Computed values

1. Sc2CuSiN4 in P-6m2, hexagonal: SevenNet-l3i5 (machine-learned potential) cell volume V 91.46 Å³, number of atoms in the cell 8
2. SrAg2 in P6/mmm: PBEsol+D3(BJ) unit cell volume (Z = 1) 71.76 Å³
3. Pt4Pd4MgCd in C2/m: GGA-PBEsol (remark: doubtful: it relaxed to a cell whose proportions differ from the given one's by over 8%) volume of the unit cell 303.8 Å³, number of formula units Z 2
4. BaAlSi5O2N7 in P1, triclinic: r²SCAN unit cell volume 194.7 Å³, number of atoms in the cell 16